According to r2SCAN, ScAgIn in P63/mmc has a free-carrier plasma frequency of 4.87 eV, an RMS Fermi velocity of 5.62 ×10⁵ m/s, a ρ0 × λ of 12.8 ×10⁻¹⁶ Ω m², a minimum plasma energy ħω_p of 3.90 eV, a largest intraband plasma frequency of 6.38 eV and a ρλ along the most favorable axis of 8.02 ×10⁻¹⁶ Ω m².
According to r2SCAN, Hf2Pd2GaSb in I-42d has a highest thickness-shear piezoelectric coupling K² of 0.8 %, a highest transverse thin-film piezoelectric coefficient e31,f of 0.34 C m⁻² and a highest piezoelectric harvester figure of merit of 0.6 GPa.
According to r2SCAN+rVV10, La3GeS6 in Cmc21 has a Vzz(Ge) of 3.01 ×10²¹ V/m², a Ge-site field-gradient asymmetry parameter of 0.04, an absolute value of the nuclear quadrupole coupling constant of germanium of 14.3 MHz and a highest Ge NQR frequency of 2.38 MHz.
According to SevenNet-l3i5 (machine-learned potential), YNi3Ag2 in P6/mmm has a lowest optical-branch frequency at the BZ center (negative for an imaginary mode) of -49.11 cm-1.
At the LDA level, CoCuAl in I4mm (remark: doubtful: it includes the strain energy of another functional's geometry) shows a ΔHf of -0.25 eV per atom.
At the HSE06 + spin-orbit coupling level, mobile holes (h⁺) in SrMg2O3 in Immm shows a maximum power factor per unit relaxation time (PF/τ) at 300 K of 6.4 ×10¹⁰ W/(m K² s), a maximum power factor per unit relaxation time (PF/τ) at 600 K of 26 ×10¹⁰ W/(m K² s) and a maximum power factor per unit relaxation time (PF/τ) at 900 K of 45 ×10¹⁰ W/(m K² s).
According to r2SCAN, LaIrGe3 in I4mm has a mass density of 9.12 g/cm3, an energy relative to competing phases of -57 meV atom⁻¹, an E_coh per atom of 5.31 eV per atom and a density of states at the Fermi energy of 0.28 per eV per atom.
According to r2SCAN, D024 ZrPd3 in P63/mmc (remark: metallic, and in good metals electrons carry most of the heat) has an electronic contribution to the thermal conductivity at 300 K (Wiedemann–Franz law) of 49 W/mK, a ratio of bulk modulus to shear modulus of 2.20, a vl of 5.31 km s⁻¹, a shear sound velocity of 2.83 km s⁻¹, a mean sound velocity vm of 3.16 km s⁻¹, a characteristic Debye temperature Θ of 373 K and a minimum lattice contribution to the thermal conductivity of 0.96 W/mK.